DFT results

Calculations on PdAu (I41/amd) with phonons alone in PBEsol, at 300 K, with spin-orbit coupling yield an electron-phonon resistivity at 300 K (SOC included) of 4.44 micro-ohm cm and an electron mean free path at 300 K including spin-orbit coupling of 30.8 nm.